Simulation summary

V₂CS₂ [#164] was studied in DFT (LDA), where its unit-cell volume equals 63.77 Å³ and its number of formula units Z equals 1.
Within DFT (r2SCAN), Sc₄NbV₃Si₄ [#121] is found to have a cell volume V of 410.1 Å³ and a number of atoms in the cell of 24.
Ag2CuO4 [I41/a] was studied in r2SCAN+U+rVV10, where its conventional cell volume equals 320.6 Å³ and its number of formula units Z equals 4.
Ba₂NiH₄ [#139] was studied in DFT (PBEsol), where its volume of the unit cell equals 227.7 Å³ and its number of atoms in the cell equals 14.
Pd4Se3S5 [P3m1] was studied in BEEF-vdW, where its cell volume V equals 235.9 Å³ and its number of atoms in the cell equals 12.
Co₃NiSi₈ [#166] was studied in PW91, where its cell volume V (hexagonal axes) equals 466.5 Å³ and its number of atoms in the cell equals 36.
LaCuSi₃ [#107] was studied in HSE12s, where its volume of the unit cell equals 178.6 Å³ and its number of formula units Z equals 2.
Within DFT (r2SCAN), InTaO [#1] is found to have a unit cell volume of 1244 Å³ and a number of formula units Z of 24.
HgZn₄Se₂Te₃ [#160] was studied in Hartree-Fock, where its volume of the unit cell (hexagonal axes, 30 atoms) equals 913.1 Å³.
Ag₃Ga [#164] was studied in optB86b-vdW, where its conventional cell volume (4 atoms) equals 68.12 Å³.
Within DFT (r2SCAN), cubic NaTaO3 [Pm-3m] is found to have a volume of the unit cell of 61.35 Å³ and a number of atoms in the cell of 5.
Within DFT (PBEsol), RuGeSi [#129] is found to have a volume of the conventional unit cell (6 atoms) of 90.01 Å³.
Within PET-OMat-S (machine-learned potential), LuPtGa2 [P4/mmm] is found to have a unit cell volume (4 atoms) of 72.40 Å³.
LiPt [#187] was studied in DFT (r2SCAN), where its cell volume equals 27.20 Å³, its number of atoms in the cell equals 2 and its volume per atom equals 13.60 Å³.
Within Stillinger-Weber (force field), Hg₂SeTe [#115] is found to have a unit cell volume of 123.4 Å³ and a number of formula units Z of 1.
Li₄(BH₄)Cl₃ [#185] was studied in DFT (r2SCAN), where its conventional cell volume equals 1032 Å³ and its number of formula units Z equals 6.
Within optB86b-vdW, SrAuZn [#74] is found to have a cell volume V of 266.6 Å³ and a number of formula units Z of 4.
Ce₂OsAl₃ [#166] was studied in DFT (PBE), where its unit cell volume (hexagonal axes, Z = 3) equals 350.5 Å³.
BaLaZnTe₃ [#62] was studied in r2SCAN+rVV10, where its conventional cell volume (Z = 4) equals 786.2 Å³.
Within DFT (PBE), Mg₂HgZnO₄ [#99] is found to have a volume of the unit cell of 94.30 Å³ and a number of atoms in the cell of 8.
Pt₂Ni₂SiGe₃ [#6] was studied in DFT (r2SCAN), where its cell volume V (8 atoms) equals 116.5 Å³ and its volume per atom equals 14.56 Å³.
FeCo₇ [#225] was studied in DFT (r2SCAN), where its cell volume (32 atoms) equals 350.7 Å³.
YSc₂GaN₄ [#139] was studied in SevenNet-l3i5 (machine-learned potential), where its unit cell volume (Z = 2) equals 192.8 Å³.
Within r2SCAN+D3, LaNi [#63] is found to have a conventional cell volume (Z = 4) of 177.2 Å³ and a volume per atom of 22.15 Å³.